DFT results

According to r²SCAN with hybrid band edges, single-layer WSe₂ with an a-Ta₀.₈Sn₀.₂O₂.₄ overlayer (remark: a learned potential made the glass; this method failed its lab check) has a conduction band offset ΔEc (positive if lower in WSe₂) of 0.454 eV and a valence band offset ΔEv (positive if lower in Ta₀.₈Sn₀.₂O₂.₄) of 3.307 eV.

According to r²SCAN with HSE06 band edges, AlGaN₂ (0001) with a VCoSi overlayer (remark: this method failed its lab check) has a ΦBn of 1.58 eV and a ΦBp of 2.61 eV.

At the r²SCAN with HSE06 band edges level, Lu on BP(110) (remark: this method failed a lab check: a barrier's change between two contacts on one III–V crystal; this method failed a lab check: a barrier's change between two nitrides or other such compounds on Si or Ge) shows a ΦBn of 1.25 eV and a ΦBp of 0.695 eV.

According to r²SCAN+rVV10 with HSE06 band edges, a film of NiSi (011) on CdCl₂ (0001), lattice match 2 (remark: this method failed a lab check: a barrier's change between two metals on one substrate) has a ΦBn of 0.452 eV and a ΦBp of 4.41 eV.

According to r²SCAN+rVV10 with HSE06 band edges, Pb (111) in contact with A-type sesquioxide-type La₂O₃ (0001) has a ΦBn of 2.25 eV.

At the r²SCAN+rVV10 with HSE06 band edges level, a film of hexagonal NbN (101̄0) on SiC₂N₄ (100) (remark: this method failed a lab check: a barrier's change between two metals on one substrate) shows a ΦBn of 3.80 eV and a ΦBp of 1.76 eV.

According to r²SCAN+rVV10 with HSE06 band edges, a film of Ti (0001) on Mg₄Nb₂O₉ (0001) (remark: this method failed a lab check: a barrier's change between two metals on one substrate) has a ΦBn of 0.402 eV and a ΦBp of 4.84 eV.

According to r²SCAN with hybrid band edges, GaN with an a-Al₀.₅Ga₀.₅O₁.₀₉N₀.₂₇ overlayer (remark: a learned potential made the glass; this method failed a lab check: barrier for electrons) has a conduction band offset ΔEc (positive if lower in GaN) of 1.21 eV.

At the r²SCAN with HSE06 band edges level, V3Pd on GaP(110) (remark: this method failed its lab check) shows a ΦBn of 0.95 eV and a ΦBp of 1.28 eV.

At the r²SCAN+rVV10 with HSE06 band edges level, La (111) in contact with rock salt-type SrO (110) shows a ΦBn of 0.65 eV.

According to r²SCAN+rVV10 with HSE06 band edges, a film of LaMg₃ (110) on HgCdTe₂ (112) [zincblende (110)] (remark: this method failed a lab check: a barrier's change between two metals on one substrate) has a ΦBn of -0.51 eV and a ΦBp of 0.94 eV.

According to r²SCAN+rVV10 with HSE06 band edges, a film of cubic TaN (100) on RbErS₂ (101̄4) (remark: this method failed a lab check: a barrier's change between two metals on one substrate; 4f levels left out) has a ΦBn of 0.77 eV and a ΦBp of 2.39 eV.

At the r²SCAN with hybrid band edges level, GaN with an a-Zr₀.₈Si₀.₂O₂ overlayer (remark: a learned potential made the glass; this method failed a lab check: barrier for electrons) shows a conduction band offset ΔEc (positive if lower in GaN) of 1.772 eV.

At the r²SCAN with HSE06 band edges level, AlGaN₂ (101̄0) with an Au₂Bi overlayer (remark: this method failed its lab check) shows a ΦBn of 1.95 eV and a ΦBp of 2.23 eV.

According to r²SCAN+rVV10 with HSE06 band edges, a film of LuIr₂ (100) on WO₃ (001) (remark: this method failed a lab check: a barrier's change between two metals on one substrate) has a ΦBn of -0.78 eV and a ΦBp of 2.45 eV.

According to r²SCAN+rVV10 with HSE06 band edges, Im-3m Cr(100) on Ima2 Ba2In2O5(100) (remark: this method failed a lab check: a barrier's change between two metals on one substrate) has a ΦBn of 1.28 eV and a ΦBp of 0.902 eV.

According to r²SCAN+rVV10 with HSE06 band edges, single-layer TiS₃ contacted by Zn (0001) (remark: this method failed a lab check: a barrier's change between two contacts, against spectra) has a ΦBn of 0.217 eV and a ΦBp of 0.898 eV.

According to r²SCAN with HSE06 band edges, N-terminated diamond (110) with an In overlayer (remark: this method failed its lab check) has a ΦBn of 2.99 eV and a ΦBp of 2.30 eV.

According to r²SCAN with HSE06 band edges, CdS (0001̄) with a Ta overlayer (remark: this method failed a lab check: a barrier's change between two contacts on one III–V crystal; this method failed a lab check: a barrier's change between two nitrides or other such compounds on Si or Ge) has a ΦBn of 0.0330 eV and a ΦBp of 2.13 eV.

According to r²SCAN with HSE06 band edges, YGe on 6H-SiC(0001) (remark: this method failed its lab check) has a ΦBn of 0.98 eV and a ΦBp of 1.93 eV.

According to r²SCAN+rVV10 with HSE06 band edges, Fm-3m HfC(100) on P63/mmc BaNiO3(11-20) (remark: this method failed a lab check: a barrier's change between two metals on one substrate) has a ΦBn of 0.56 eV and a ΦBp of 2.64 eV.

At the r²SCAN with HSE06 band edges level, Si (001) with a PdSi overlayer, with B segregation (remark: this method failed its lab check) shows a ΦBn of 0.78 eV and a ΦBp of 0.34 eV.

According to r²SCAN with HSE06 band edges, N-terminated diamond (111) with a ScB₁₂ overlayer (remark: this method failed its lab check) has a ΦBn of 2.98 eV and a ΦBp of 2.32 eV.

According to r²SCAN+rVV10 with HSE06 band edges, a film of CuS₂ (100) on Ba₂ZnO₃ (001) (remark: this method failed a lab check: a barrier's change between two metals on one substrate) has a ΦBn of 1.78 eV and a ΦBp of 2.69 eV.